{"compound": "Ca2C3", "space_group": "Pnnm, no. 58", "method": "r²SCAN", "cell volume [Å³]": 171.4, "number of atoms in the cell": 10}
{"compound": "LiAg4Sb2", "space_group": "R-3m, no. 166", "method": "GGA-PBE", "cell volume (hexagonal axes, 21 atoms) [Å³]": 437.3}
{"compound": "TaRh5Ga4", "space_group": "P4/mmm, no. 123", "method": "r²SCAN", "cell volume (Z = 1) [Å³]": 139.1, "volume per atom [Å³]": 13.91}
{"compound": "NiPtSn", "space_group": "P21/m", "method": "r²SCAN", "cell volume [Å³]": 97.18, "number of formula units Z": 2}
{"compound": "Mg3Y2CuAu", "space_group": "Amm2", "method": "PET-OMat-S (machine-learned potential)", "cell volume [Å³]": 328.3, "number of formula units Z": 2}
{"compound": "Si3C2Sn", "space_group": "P3m1, no. 156", "method": "GGA-PBE", "cell volume [Å³]": 96.26, "number of formula units Z": 1, "volume per atom [Å³]": 16.04}
{"compound": "Y5Se4S", "space_group": "I4/mmm, no. 139", "method": "r²SCAN", "cell volume (20 atoms) [Å³]": 467.2}
{"compound": "Mn2Ni12InGa", "space_group": "I4/mmm, no. 139", "method": "r²SCAN", "cell volume [Å³]": 369.8, "number of atoms in the cell": 32, "volume per atom [Å³]": 11.56}